Computed values

We ran r²SCAN, for one domain at 0 K on Ca3Ga3TaSi2O14 [P321] and found that its absolute c-axis piezoelectric strain coefficient d_33 is 0.0 pC/N.